Calculated properties

With r2SCAN+rVV10, we obtain for PtGeTe4 [C2/m] (remark: metallic, and in good metals electrons carry most of the heat) a bulk-to-shear modulus ratio of 2.39, a compressional wave velocity of 3.22 km s⁻¹, a v_t of 1.67 km s⁻¹, a Debye velocity of 1.87 km s⁻¹, a T_Debye of 187 K and a κ_L,min of 0.41 W/(m·K). Calculations on LuPdGe [P-62m] with r²SCAN yield a G of 58 GPa and an elastic modulus (E) of 151 GPa. With r²SCAN, we obtain for CaEuRh2In4 [Amm2] a Eu 5d PDOS per atom integrated over occupied states of 1.7, a mean energy of the filled europium 5d states measured from the Fermi level of -2.89 eV, a Eu 4f PDOS per atom integrated over occupied states of 6.8, a mean energy of the filled europium 4f states measured from the Fermi level of -0.36 eV, a Rh 4d PDOS per atom integrated over occupied states of 8.6 and a mean energy of the filled rhodium 4d states measured from the Fermi level of -2.08 eV. With LDA, we obtain for Ca10PbSb5 [Amm2] (middle pair) (remark: doubtful: the average over energy may be far from the value at the Fermi level itself, and can even change the other way) a near-Fermi-level density of states (DOS, window half-width ≈ 0.4 eV) of 0.292 states/eV per atom. Calculations on Fe3CoPd2 [C2/m] with PBEsol (remark: without LO-TO splitting) yield a highest Γ-point phonon frequency of 271 cm^-1. With r²SCAN, we obtain for a neutral Sn-on-Se antisite (next to 6 Pb) in Pb2Cd2SnSe5 [C2/m] (30-atom cell, from the pure elements) a formation energy of 3.1 eV. Calculations on Zr2Mo4Zn3C3 [C2/c] with r²SCAN yield a DOS at the Fermi level of 0.47 per eV per atom. With r²SCAN, we obtain for Ti5TaAl2 [Pbam] a main component V_zz of the EFG tensor at Ta of -8.71 ×10²¹ V/m², a Ta-site field-gradient asymmetry parameter of 0.37, a Ta NQCC (absolute value) of 668 MHz, a highest Ta NQR frequency of 141 MHz, a main component V_zz of the EFG tensor at Al of 0.10 ×10²¹ V/m² and an Al-site field-gradient asymmetry parameter of 0.82. Calculations on Pb substituting for Ga (site 2 of 4) in δ-GaSe [P63mc] (1 in 24) with rVV10 (remark: doubtful) yield a net μ_spin per cell of 0.250 μB and a highest spin moment of any atom of 0.036 μB. Calculations on GeS2-II (in the SiS2 lattice) with TM yield a computed band gap of 2.4 eV. As measured, unstrained GeS2 (amorphous) has an optical gap of 3.2 eV (298 K, approximate). Calculations on Mn3Si [I4/mmm] with r²SCAN yield a G of 101 GPa and an elastic modulus (E) of 247 GPa. With r2SCAN+U, we obtain for CaTiSn(PO4)3 [R3c] an effective density of states at the valence band edge at 300 K of 6.9e+20 per cm³, an energy offset ΔE to the next same-spin valence band of 0.00 eV and a ΔE to VB top of opposite spin of 2.56 eV.